Calculations on ZrSSe on MoSSe with HSE06 with r²SCAN's spin-orbit shift yield a calculated energy gap of MoSSe of 1.938 eV and a calculated energy gap of ZrSSe of 1.376 eV. With HSE06 with r²SCAN's spin-orbit shift, we obtain for a GaS/WSeS van der Waals heterostructure a calculated energy gap of WSeS of 1.90 eV and a calculated energy gap of GaS of 3.30 eV. Calculations on a WS2/HgI2 van der Waals heterostructure with HSE06 with r²SCAN's spin-orbit shift yield a calculated energy gap of HgI2 of 2.56 eV and a calculated energy gap of WS2 of 2.04 eV. With HSE06 with r²SCAN's spin-orbit shift, we obtain for a Sb2Te3/MgPSe3 van der Waals heterostructure a calculated energy gap of MgPSe3 of 3.039 eV and a calculated energy gap of Sb2Te3 of 0.718 eV. With HSE06 with r²SCAN's spin-orbit shift, we obtain for an InOBr/SiH van der Waals heterostructure a calculated energy gap of SiH of 2.91 eV and a calculated energy gap of InOBr of 3.65 eV. Calculations on a SnSe2/TeO2 van der Waals heterostructure with HSE06 with r²SCAN's spin-orbit shift yield a calculated energy gap of TeO2 of 3.67 eV and a calculated energy gap of SnSe2 of 1.45 eV.